Computed values

According to SevenNet-0 (machine-learned potential), Mg3SSeTe in Cm has a cell volume of 332.0 Å³ and a number of atoms in the cell of 12.
According to MS2, fluorite-type Sn<sub>2</sub>Pt in Fm-3m has a cell volume of 265.6 Å³, a number of formula units Z of 4 and a volume per atom of 22.13 Å³.